Computed values

trigonal CaMg2As2 (0001) on trigonal La2O3 (0001) was studied in r²SCAN+rVV10, where its W_sep equals 1.02 J/m², its minimum distance across the interface d_min equals 2.00 Å and its dipole potential step across the interface equals 0.65 eV. Within r²SCAN+rVV10, I41/amd TbAsO4(100) on Cmcm CaPtO3(010) is found to have a W_sep of 0.73 J/m², a minimum distance across the interface d_min of 2.54 Å and a dipole potential step across the interface of 1.67 eV. Within r²SCAN+rVV10, tetragonal Nb3B2 (111) on tetragonal Nb3Si2 (100) is found to have a W_sep of 4.38 J/m², a minimum distance across the interface d_min of 2.08 Å and a Φ(Nb3B2) − Φ(Nb3Si2) of 1.44 eV. tetragonal InGaP2 (100) [zincblende (110)] on tetragonal AgAlSe2 (110), coincidence cell 2 was studied in r²SCAN+rVV10, where its W_sep equals 0.60 J/m², its closest atomic contact across the interface equals 2.30 Å and its potential energy step across the interfacial dipole layer equals -0.07 eV. In (101) deposited on KBr (001) was studied in r²SCAN+rVV10 (remark: this method failed a lab check: a work of adhesion's change between two substrates), where its W_sep equals 0.280 J/m², its Wad (capped at 2γ_metal) equals 0.276 J/m² and its angle of contact equals 118 degrees. Within r²SCAN+rVV10, body-centered cubic Na (100) on tetragonal Hf2Si (001) is found to have a W_sep of 1.31 J/m², a minimum distance across the interface d_min of 3.25 Å and a Φ(Na) − Φ(Hf2Si) of -1.65 eV. Within r²SCAN+rVV10, hexagonal ZrNi3 (10-10) on GaSe (0001) [P6_3/mmc] (remark: this method failed a lab check: work of separation) is found to have a W_sep of 0.92 J/m². Within r²SCAN+rVV10, trirutile-type MgTa2O6 (100) on cubic RuSi (100) is found to have a W_sep of 1.15 J/m², a minimum distance across the interface d_min of 1.77 Å and a dipole potential step across the interface of 0.75 eV. Within r²SCAN+rVV10, rhombohedral Sb2Te3 (0001) on orthorhombic CsO (010) is found to have a W_sep of 0.400 J/m², a minimum distance across the interface d_min of 3.55 Å and a dipole potential step across the interface of 1.80 eV. cubic HfN (100) on hexagonal Nd (0001) was studied in r²SCAN+rVV10, where its W_sep equals 2.22 J/m², its minimum distance across the interface d_min equals 2.67 Å and its Φ(HfN) − Φ(Nd) equals -1.14 eV. Within r²SCAN+rVV10, inverse perovskite Ti3AlN (111) on foordite SnNb2O6 (100) (remark: this method failed a lab check: work of separation) is found to have a W_sep of 1.90 J/m². Within r²SCAN+rVV10, tetragonal ZnGeP2 (100) on orthorhombic BaI2 (100) is found to have a W_sep of 0.63 J/m², a minimum distance across the interface d_min of 2.70 Å and a dipole potential step across the interface of 0.28 eV. Within r²SCAN+rVV10, tetragonal MnPd (001) on fcc Cu (100) is found to have a W_sep of 3.07 J/m², a minimum distance across the interface d_min of 2.40 Å and a Φ(MnPd) − Φ(Cu) of 0.03 eV. SiO2 (001) [P4_12_12] on monoclinic Ta2O5 (110), coincidence cell 2 was studied in r²SCAN+rVV10, where its W_sep equals 2.24 J/m², its minimum distance across the interface d_min equals 1.66 Å and its dipole potential step across the interface equals 2.52 eV. Within r²SCAN+rVV10, wolframite-type InNbO4 (110) on orthorhombic Cs2S3 (010) is found to have a W_sep of 0.721 J/m², a minimum distance across the interface d_min of 2.54 Å and a dipole potential step across the interface of 1.38 eV. Within r²SCAN+rVV10, hexagonal Tb (0001) on monoclinic TaTe2 (20-1) is found to have a W_sep of 2.44 J/m², a minimum distance across the interface d_min of 3.02 Å and a Φ(Tb) − Φ(TaTe2) of -1.67 eV. C2/m As2Te3(100) on I4/mmm Rb2HgO2(001) was studied in r²SCAN+rVV10, where its W_sep equals 0.18 J/m², its minimum distance across the interface d_min equals 3.17 Å and its dipole potential step across the interface equals 1.35 eV. hexagonal Si3N4 (10-10) on rhombohedral RbLaS2 (0001) was studied in r²SCAN+rVV10, where its W_sep equals 0.471 J/m², its minimum distance across the interface d_min equals 2.78 Å and its dipole potential step across the interface equals 3.05 eV. Within r²SCAN+rVV10, hexagonal Nd (0001) on hexagonal ZnO (0001)A (remark: this method failed a lab check: work of separation) is found to have a W_sep of 2.99 J/m². Within r²SCAN+rVV10, Fm-3m GeTe(100) on I-42m Cu2CdGeSe4(001) is found to have a W_sep of 0.55 J/m², a minimum distance across the interface d_min of 2.83 Å and a dipole potential step across the interface of -0.28 eV. Within r²SCAN+rVV10, 4H SiC (10-10) on rhombohedral ZrCl2 (0001) is found to have a W_sep of 0.32 J/m², a minimum distance across the interface d_min of 3.30 Å and a dipole potential step across the interface of 0.51 eV. Within r²SCAN+rVV10, Pm-3m TmMg(110) on Fm-3m TaN(100) is found to have a W_sep of 2.79 J/m², a minimum distance across the interface d_min of 2.20 Å and a Φ(TmMg) − Φ(TaN) of 0.863 eV. rhombohedral Sb (01-15) on hexagonal MnBi (10-11) was studied in r²SCAN+rVV10, where its W_sep equals 1.17 J/m², its minimum distance across the interface d_min equals 2.69 Å and its Φ(Sb) − Φ(MnBi) equals 0.59 eV. P-421c Pd4S(110) on P63/m Si3N4(10-10) was studied in r²SCAN+rVV10 (remark: this method failed a lab check: work of separation), where its W_sep equals 2.68 J/m². Within r²SCAN+rVV10, 3C-Ag (111) on trigonal InSiTe3 (0001) (remark: this method failed a lab check: work of separation) is found to have a W_sep of 0.775 J/m². Within r²SCAN+rVV10, Sc(0001) on YF3(010) (β-YF3 structure) (remark: this method failed a lab check: a work of adhesion's change between two substrates) is found to have a W_sep of 0.960 J/m², a Wad (capped at 2γ_metal) of 0.958 J/m² and an angle of contact of 111 degrees. tetragonal Cr5B3 (001) on cubic MgSe (100) was studied in r²SCAN+rVV10 (remark: this method failed a lab check: work of separation), where its W_sep equals 2.06 J/m². Within r²SCAN+rVV10, cubic CuI (110) on trigonal CuScS2 (11-20) is found to have a W_sep of 0.44 J/m², a minimum distance across the interface d_min of 2.17 Å and a dipole potential step across the interface of 0.80 eV. Within r²SCAN+rVV10, trigonal Ta2C (01-11) on orthorhombic perovskite BaTiO3 (010) (remark: this method failed a lab check: work of separation) is found to have a W_sep of 2.27 J/m². Within r²SCAN+rVV10, monoclinic Al2O3 (100) on hexagonal BeO (10-10) is found to have a W_sep of 0.55 J/m², a minimum distance across the interface d_min of 2.07 Å and a dipole potential step across the interface of 0.65 eV. Within r²SCAN+rVV10, rutile-type RuO2 (110) on orthorhombic Cr3C2 (001) is found to have a W_sep of 3.74 J/m², a minimum distance across the interface d_min of 1.68 Å and a Φ(RuO2) − Φ(Cr3C2) of 0.72 eV. Within r²SCAN+rVV10, Fm-3m LaSe(100) on P-3m1 Ba5Nb4O15(0001) (remark: this method failed a lab check: work of separation) is found to have a W_sep of 1.10 J/m².